crystal & space group & method & result \\
\hline
2H-WS2 & P63/mmc, hexagonal & r2SCAN+rVV10 & orientation-averaged linear expansion coefficient α(300 K) 6.9 ×10⁻⁶ K⁻¹; linear thermal expansivity α averaged over the range 300–1000 K 7.5 ×10⁻⁶ K⁻¹; coefficient of thermal expansion at 300 K in the full quasiharmonic approximation 7.2 ×10⁻⁶ K⁻¹; Gruneisen constant at 300 K 0.43; thermal pressure coefficient at 300 K 0.82 MPa/K; zero-point lattice expansion ΔV/V 0.36 % of volume \\
TaZn2 & P63/mmc, hexagonal & r²SCAN & orientation-averaged linear expansion coefficient α(300 K) 10.3 ×10⁻⁶ K⁻¹; linear thermal expansivity α averaged over the range 300–1000 K 10.8 ×10⁻⁶ K⁻¹; coefficient of thermal expansion at 300 K in the full quasiharmonic approximation 10.8 ×10⁻⁶ K⁻¹; electronic contribution to the thermal expansion coefficient 0.1 ×10⁻⁶ K⁻¹; Gruneisen constant at 300 K 1.87; thermal pressure coefficient at 300 K 5.1 MPa/K \\